DFT results

crystal & space group & system & method & remark & result \\
\hline
4Hc-TaSe$_{2}$ & P6$_{3}$mc, No. 186 & - & r2SCAN+D3(BJ) & - & electronic DOS in a window of about ±0.4 eV centered on the Fermi energy 0.636 states/eV per atom \\
Mg$_{2}$MnPt$_{9}$ & P4/mmm, No. 123 & - & r²SCAN & - & G 87.2 GPa; elastic modulus (E) 230 GPa; Poisson ratio (ν) 0.32; theoretical density 17.1 g/cm^3; inverse volume compressibility 212 GPa; universal anisotropic index 0.42 \\
(112) Y$_{2}$Rh$_{2}$IrAuHg$_{2}$ surface & Pmmm, No. 47 & - & r2SCAN+rVV10 & - & electron work function 4.31 eV \\
(10$\bar{1}$0) TbCrTeO$_{6}$ surface & P$\bar{3}$1c, No. 163 & outermost layer Cr (out of CrTe), subsurface a half-occupied layer of O, a half-occupied layer of O, Te (out of CrTe) and Tb$_{2}$O$_{4}$ & r2SCAN+U & - & Δz of surface Cr (positive away from the slab center) -0.25 Å \\
Cr$_{2}$FeC$_{2}$ & Cmcm, No. 63 & - & r²SCAN & - & mean atomic volume 9.0 Å^3/atom \\
MgIn$_{2}$SnO$_{6}$ & R3, No. 146 & - & r²SCAN & - & root-mean-square displacement of magnesium along the c axis at 298 K 0.077 Å; root mean square atomic displacement (Mg, ⊥ c, 298 K) 0.071 Å; root-mean-square displacement of indium along the c axis at 298 K 0.068 Å; root mean square atomic displacement (In, ⊥ c, 298 K) 0.061 Å; root-mean-square displacement of tin along the c axis at 298 K 0.060 Å; root mean square atomic displacement (Sn, ⊥ c, 298 K) 0.056 Å \\
Mn5Ru3 & Pmmm & - & r²SCAN & - & free-carrier plasma energy without interband screening 3.75 eV; lowest principal unscreened plasma frequency 3.29 eV; fraction of incident sunlight absorbed by an opaque specimen 40 %; visible transmittance T$_{vis}$ at a film thickness of 10 nm 21 %; spectral width of the indefinite-permittivity range 0.00 eV; mean ε2 over 800–2500 nm (interband only, no Drude term) 47 \\
amorphous 19Ga$_{2}$O$_{3}$–35.7SnO$_{2}$–25ZnO–20.2ZrO$_{2}$ (mol%) & - & - & r2SCAN+rVV10 & a learned potential made the glass & constant-volume specific heat (harmonic approximation, 100 K) 0.185 J g⁻¹ K⁻¹; constant-volume specific heat (harmonic approximation, 150 K) 0.277 J g⁻¹ K⁻¹; constant-volume specific heat (harmonic approximation, 200 K) 0.348 J g⁻¹ K⁻¹; constant-volume specific heat (harmonic approximation, 250 K) 0.401 J g⁻¹ K⁻¹; constant-volume specific heat (harmonic approximation, 300 K) 0.440 J g⁻¹ K⁻¹; constant-volume specific heat (harmonic approximation, 400 K) 0.489 J g⁻¹ K⁻¹ \\
(111) LaIrGe$_{2}$ surface & Cmcm, No. 63 & - & r²SCAN & - & electron work function 4.04 eV \\
RuPt & P4/mmm, No. 123 & - & HSE & - & electronic DOS in a window of about ±0.2 eV centered on the Fermi energy 1.069 states/eV per atom; Fermi-surface average of v$_{F}$ 5.638 10⁵ m/s \\
C$_{17}$H$_{13}$BrN$_{4}$O$_{2}$S & P$\bar{1}$, No. 2 & - & r2SCAN+rVV10 & - & E above hull 257 meV/atom; atomization energy per atom 5.11 eV/atom; theoretical density 1.80 g/cm^3 \\
Sc$_{4}$Mo$_{2}$Ga$_{3}$C$_{3}$ & C2/c, No. 15 & - & r²SCAN & - & 3d-projected electron count per Sc site in the occupied bands 1.8; occupied Sc 3d band centre relative to E$_{F}$ -2.32 eV; 4d-projected electron count per Mo site in the occupied bands 5.1; occupied Mo 4d band centre relative to E$_{F}$ -2.99 eV; 4s-projected electron count per Ga site in the occupied bands 1.2; occupied Ga 4s band centre relative to E$_{F}$ -6.11 eV \\